r²SCAN gives Au5Ag (space group Cmmm) (under uniaxial strain of -0.5% in the [010] direction) a longest Ag–neighbour distance in the first coordination sphere of 2.915 Å and an average Poisson strain of 0.226 %.